With r2SCAN meta-GGA, we obtain for trigonal Ga23Ge2As23 in No. 156 a conventional cell volume of 1096 Å³ and a number of formula units Z of 1. With r2SCAN meta-GGA, we obtain for tetragonal TiCoPt2 in No. 139 a conventional cell volume (Z = 2) of 113.3 Å³ and a volume per atom of 14.16 Å³. Calculations on K3TaPo2Se2 in Fmm2 with r²SCAN+rVV10 yield a conventional cell volume (32 atoms) of 1166 Å³. With optB88-vdW, we obtain for monoclinic KEuPSe4 in No. 11 a conventional cell volume of 404.5 Å³ and a number of formula units Z of 2. Calculations on hexagonal CoCuPt in No. 194 with DFT (PBEsol) yield a conventional cell volume (6 atoms) of 76.45 Å³. Calculations on rhombohedral Li8SnSi in No. 160 with r2SCAN meta-GGA yield a conventional cell volume (hexagonal axes) of 507.6 Å³ and a number of formula units Z of 3. With DFT (PBEsol), we obtain for cubic In in No. 229 a conventional cell volume (2 atoms) of 50.87 Å³ and a volume per atom of 25.44 Å³. With DFT (PBE), we obtain for Lu2ScAl9 in P-3m1 a conventional cell volume of 216.4 Å³ and a number of formula units Z of 1. Calculations on monoclinic RuRh2Co2Al5 in No. 10 with DFT (PBEsol) yield a conventional cell volume of 124.3 Å³ and a number of atoms in the cell of 10. With r²SCAN+U, we obtain for BiNi2SnO6 in R3 a conventional cell volume (hexagonal axes) of 351.3 Å³ and a number of formula units Z of 3. Calculations on cubic FeGaGe in No. 216 with PET-OMat-S (machine-learned potential) yield a conventional cell volume of 183.9 Å³ and a number of atoms in the cell of 12. Calculations on orthorhombic La2Al in No. 62 with PET-OMat-S (machine-learned potential) yield a conventional cell volume of 369.0 Å³ and a number of atoms in the cell of 12. With r2SCAN meta-GGA, we obtain for cubic TaW2Ru in No. 225 a conventional cell volume of 253.5 Å³, a number of formula units Z of 4 and a volume per atom of 15.84 Å³. Calculations on monoclinic Se3Br2 in No. 12 with r²SCAN+D4 yield a conventional cell volume (20 atoms) of 718.0 Å³ and a volume per atom of 35.90 Å³. Calculations on trigonal Cd3Mg2Cu2As4 in No. 164 with DFT (PBEsol) yield a conventional cell volume (11 atoms) of 215.2 Å³. Calculations on Ga5As3Te3 in Pmm2 with r²SCAN+rVV10 yield a conventional cell volume (11 atoms) of 287.4 Å³. Calculations on monoclinic LuInI6 in No. 5 with PET-MAD-S 1.6+D3(BJ) (machine-learned potential) yield a conventional cell volume of 637.2 Å³, a number of atoms in the cell of 16 and a volume per atom of 39.82 Å³. Calculations on tetragonal C24H20Si in No. 114 with rVV10 yield a conventional cell volume (Z = 2) of 856.4 Å³. With r2SCAN meta-GGA, we obtain for rhombohedral In4Ga3P3As4 in No. 160 a conventional cell volume (hexagonal axes) of 1044 Å³, a number of formula units Z of 3 and a volume per atom of 24.87 Å³. Calculations on BaCaSe2 in P63/mmc with SCAN+rVV10 yield a conventional cell volume of 244.1 Å³ and a number of formula units Z of 2. Calculations on tetragonal TiAl4C4 in No. 87 with r2SCAN meta-GGA yield a conventional cell volume (Z = 2) of 218.5 Å³ and a volume per atom of 12.14 Å³. Calculations on hexagonal RbScCl3 in No. 194 with r2SCAN meta-GGA yield a conventional cell volume (Z = 2) of 272.6 Å³ and a volume per atom of 27.26 Å³. With r2SCAN meta-GGA, we obtain for monoclinic Ba6In2O in No. 14 a conventional cell volume (18 atoms) of 725.0 Å³. Calculations on monoclinic In4N2PSb in No. 8 with HSE06 hybrid DFT yield a conventional cell volume (Z = 2) of 353.1 Å³.